Simulation summary

We ran MACE-MPA-0 (machine-learned potential) on Zn2Hg3S2Te3 (Cm) and found that its volume of the unit cell is 595.7 Å³ and its number of atoms in the cell is 20. We ran r2SCANh on HgZn₅Si₆As₁₂ (I4̄) and found that its volume of the unit cell is 1046 Å³ and its number of atoms in the cell is 48. We ran DFT (PBEsol) on SrTaNO2 (Ima2) and found that its volume of the unit cell is 258.9 Å³, its number of atoms in the cell is 20 and its volume per atom is 12.95 Å³. We ran DFT (r2SCAN) on LiSi₂C₂ (R3̄m) and found that its volume of the unit cell (hexagonal axes) is 314.1 Å³ and its number of formula units Z is 6. When Sr₂NiCuP₂ (P6̄m2) is calculated with DFT (PBEsol), the volume of the unit cell is 118.1 Å³ and the number of formula units Z is 1. We ran r2SCAN+rVV10 on RbGaMoI₇ (Cmc2₁) and found that its volume of the unit cell (Z = 4) is 1574 Å³. When Cd₂YAsO₆ (R3) is calculated with DFT (r2SCAN), the volume of the unit cell (hexagonal axes, 30 atoms) is 362.9 Å³ and the volume per atom is 12.10 Å³. When ErPaO₄ (P4/mmm) is calculated with DFT (r2SCAN), the volume of the unit cell is 75.84 Å³ and the number of formula units Z is 1. We ran r2SCAN+rVV10 on CaAg2Te2 (P-3m1) and found that its volume of the unit cell (Z = 1) is 135.2 Å³. When Rb₂Ac₃AsS₄ (R3̄m) is calculated with r2SCAN+rVV10, the volume of the unit cell (hexagonal axes, Z = 3) is 978.9 Å³. When KNaCd2As2 (P4mm) is calculated with PET-OMat-S (machine-learned potential), the volume of the unit cell (6 atoms) is 161.0 Å³. When Zr₂O (P3̄m1) is calculated with DFT (r2SCAN), the volume of the unit cell (3 atoms) is 48.26 Å³ and the volume per atom is 16.09 Å³. When Ba₃Mo₂O₇ (I4/mmm) is calculated with r2SCAN+U, the volume of the unit cell is 360.2 Å³ and the number of atoms in the cell is 24. We ran r2SCANh on SrMn2P2 (I4/mmm) and found that its volume of the unit cell (10 atoms) is 204.4 Å³. When Sr3Pb3SnS8 (R-3m) is calculated with r2SCAN+rVV10, the volume of the unit cell (hexagonal axes) is 1253 Å³ and the number of formula units Z is 3. When Ge₃Sn₃Si₂ (Cm) is calculated with DFT (r2SCAN), the volume of the unit cell is 419.8 Å³ and the number of formula units Z is 2. When V3W6Cr2 (C2/m) is calculated with DFT (PBEsol), the volume of the unit cell (Z = 2) is 312.2 Å³. When Ti8CuRuRh2 (I4/mmm) is calculated with hybrid DFT (HSE06), the volume of the unit cell is 361.5 Å³, the number of formula units Z is 2 and the volume per atom is 15.06 Å³. When Rb₃Bi₂Br₉ (P1) is calculated with r2SCAN+rVV10, the volume of the unit cell (Z = 1) is 504.6 Å³ and the volume per atom is 36.04 Å³. We ran r2SCAN+rVV10 on Zn₄Se₃S (P4̄3m) and found that its volume of the unit cell is 173.2 Å³, its number of formula units Z is 1 and its volume per atom is 21.65 Å³. When Fe₃MoN₄ (Pm3̄m) is calculated with DFT (r2SCAN), the volume of the unit cell is 75.68 Å³ and the number of formula units Z is 1. We ran DFT (PBEsol) on In2O3 (P-3m1) and found that its volume of the unit cell (Z = 1) is 61.79 Å³. When In₄As₃Sb (R3m) is calculated with MACE-MPA-0 (machine-learned potential), the volume of the unit cell (hexagonal axes) is 751.8 Å³ and the number of formula units Z is 3. When MgCd2Cl6 (P-31m) is calculated with PBE+D3(BJ), the volume of the unit cell (9 atoms) is 216.3 Å³. We ran optPBE-vdW on VPt7 (Fm-3m) and found that its volume of the unit cell is 499.5 Å³ and its number of formula units Z is 4. We ran rev-vdW-DF2 on TaSi4C3Ge2 (R3m) and found that its volume of the unit cell (hexagonal axes) is 419.0 Å³, its number of atoms in the cell is 30 and its volume per atom is 13.97 Å³. When L10 FePd (P4/mmm) is calculated with DFT (r2SCAN), the volume of the unit cell (Z = 1) is 27.38 Å³ and the volume per atom is 13.69 Å³. We ran DFT (r2SCAN) on V₄W (I4/m) and found that its volume of the unit cell (Z = 2) is 137.8 Å³ and its volume per atom is 13.78 Å³. When LaAlO₃ (P3m1) is calculated with SevenNet-0 (machine-learned potential), the volume of the unit cell is 70.61 Å³ and the number of formula units Z is 1. We ran DFT (r2SCAN) on La₂TiFeO₆ (Amm2) and found that its volume of the unit cell (Z = 2) is 391.6 Å³. We ran DFT (LDA) on GeSiO4 (P-421m) and found that its volume of the unit cell is 100.2 Å³ and its number of atoms in the cell is 12. When zinc-blende SiGe (F-43m) is calculated with optB88-vdW, the volume of the unit cell (8 atoms) is 176.7 Å³.